Simulation summary

r²SCAN+rVV10 gives C8H10O8P2U (P21/c, No. 14) (at 300 K) a phonon frequency at 50% of cumulative κ_lat (grain size 100 nm) of 34 cm^-1 and a phonon frequency at 90% of cumulative κ_lat (grain size 100 nm) of 186 cm^-1.

r2SCAN predicts that a Cl atom occupying a S lattice site adjacent to a Nb atom occupying a Mo lattice site in 2H-molybdenum disulfide has a minimum energy found with respect to the nearest pair for charge 0 and defect–defect distance 3.98 Å of 0.27 eV, a minimum energy found with respect to the nearest pair for charge 0 and defect–defect distance 4.61 Å of 0.49 eV and a minimum energy found with respect to the nearest pair for charge 0 and defect–defect distance 5.08 Å of 0.28 eV.

r2SCAN gives intermetallic MgZrMo (P4/nmm, No. 129) a plasma energy ħω_p of 4.56 eV, a square root of the mean-square Fermi velocity of 4.54 ×10⁵ m/s, a λ × ρ0 of 11.8 ×10⁻¹⁶ Ω m², a minimum plasma frequency of 2.70 eV, a plasma frequency along the direction where it is highest of 5.25 eV and a ρ0λ along the best axis of 8.77 ×10⁻¹⁶ Ω m².

r2SCAN gives FeSrAsO (P4/nmm, No. 129) a heat of formation of -1.34 eV atom⁻¹.